We ran SG4 on La2Ag3In [Cm] and found that its volume of the unit cell is 289.0 Å³ and its number of formula units Z is 2.